Calculated properties

With PET-OMat-S (machine-learned potential), we obtain for TiAuZn [P4mm] a unit-cell volume of 98.05 Å³ and a number of atoms in the cell of 6.
Calculations on Sc₁₂Fe₆In [Im3̄] with r²SCAN yield a unit-cell volume of 754.3 Å³ and a number of formula units Z of 2.
With HSE, we obtain for ordered NaNbSe₁.₅S₀.₅ [P3m1] a unit-cell volume (8 atoms) of 155.8 Å³ and a volume per atom of 19.48 Å³.
With HSE, we obtain for Zn3Al [R-3m] a unit-cell volume (hexagonal axes) of 185.8 Å³, a number of formula units Z of 3 and a volume per atom of 15.48 Å³.